Calculated properties

Ga4As3P in P-43m was studied in LDA, where its conventional cell volume equals 172.4 Å³, its number of atoms in the cell equals 8 and its volume per atom equals 21.56 Å³.

Within HSE06, Ag₄Au₂Ga₃Al₃O₁₂ in C2/m is found to have a conventional cell volume of 554.4 Å³ and a number of atoms in the cell of 48.

Within PBEsol, KMgYH₆ in P3m1 is found to have a conventional cell volume (Z = 1) of 93.31 Å³.

Within r2SCAN0, α-SnS is found to have a conventional cell volume of 204.6 Å³ and a number of formula units Z of 4.

CuMgCoO₃ in C2 was studied in r2SCAN+U, where its conventional cell volume equals 230.2 Å³, its number of formula units Z equals 4 and its volume per atom equals 9.590 Å³.

Within PBE, RbSnAs in P6₃mc is found to have a conventional cell volume (6 atoms) of 208.9 Å³.

Within PBEsol, MnFe8Pt in Cmmm is found to have a conventional cell volume of 232.2 Å³ and a number of atoms in the cell of 20.

Zr₂CoGe in P2₁/m was studied in PBEsol, where its conventional cell volume (Z = 2) equals 138.3 Å³ and its volume per atom equals 17.29 Å³.

Within r2SCAN, Sc₂TcIn in P4/mmm is found to have a conventional cell volume of 78.32 Å³ and a number of formula units Z of 1.

Within rev-vdW-DF2, BiAs₅Sb₂Se₄Te₈ in Pm is found to have a conventional cell volume of 563.1 Å³ and a number of formula units Z of 1.

Within PBE, B2 BeNi is found to have a conventional cell volume (2 atoms) of 17.80 Å³.

Within HSE06, Ga₃Al₃P₄Sb₂ in P3m1 is found to have a conventional cell volume of 278.2 Å³ and a number of atoms in the cell of 12.